First-principles data

According to r2SCAN meta-GGA, La3Ir5Al6 (Pmmn) has a mean Bader atomic volume of lanthanum of 20.2 Å^3, a mean Bader atomic volume of iridium of 31.1 Å^3 and a mean Bader atomic volume of aluminum of 7.9 Å^3.

According to HSE06 hybrid DFT, Ce5C2Br9 (Pnma) has a maximum absolute site-projected moment within Ce spheres of 0.96 Bohr magnetons.

At the r2SCAN meta-GGA level, Zr6Tc3Ni13Si7 (R3m) shows a r.m.s. velocity on the Fermi surface of 1.27 10⁵ m/s, a plasma energy along the a direction of 1.29 eV, a Drude plasma frequency for E ∥ b of 1.29 eV and an unscreened plasma frequency along c of 1.68 eV.

At the HSE06 hybrid DFT level, C10H10Cl10Cu3N2 (P-1) shows a calculated smallest valence-to-conduction band separation at the same k-point of 2.89 eV.

According to r²SCAN+rVV10, Re2Te3S (P-1) has an electron occupation of the 3p subshell per sulfur atom of 4.3 and an occupied S 3p band center relative to the valence band maximum of -4.84 eV.

At the r2SCAN meta-GGA level, Ag2ScF5 (Immm) shows a lowest q = 0 optical phonon frequency ν_opt (minus sign if imaginary) of 72.04 cm⁻¹, a mean high-frequency relative permittivity of 2.814 and a mean long-wavelength refractive index of 1.677.

At the r²SCAN+U level, Li3MnO4 (Pmn2_1) (at 300 K) shows a lattice thermal conductivity of 15 W m-1 K-1, an isotopically pure lattice thermal conductivity of 15 W m-1 K-1, a lattice thermal conductivity at a grain size of 100 nm of 10 W m-1 K-1, a lattice thermal diffusivity of 5.3 mm²/s, a ρc_v of 2.86 MJ/(m³ K) and an anharmonic linewidth/frequency (heat-capacity-weighted, %) of 1.3.

At the DFT (PBEsol) level, VMoSi3Ge (Cm) shows a formation energy from the elements of -0.47 eV per atom.

At the r²SCAN+rVV10 level, RuSe4 (C2/m) shows a density of states N(E) averaged over approximately E_F ± 0.4 eV of 0.312 states/eV per atom.

According to r²SCAN+rVV10 shifted to the HSE06 gap, Ba3As2S8 (R-3m) has an ordinary refractive index at 589 nm of 2.63 and a refractive index along the c axis at 589 nm of 2.40.

At the r²SCAN+U level, SrLa3Ni2O8 (Amm2) shows a hole effective density of states (Nv) at 300 K of 8.9e+19 cm⁻³, an energy separation to the next valence band of the same spin of 0.18 eV and an energy distance to the opposite-spin VBM of 0.78 eV.

According to r2SCAN meta-GGA, langasite-type Ba3Ga3NbSi2O14 has an ε(0) of 12.6.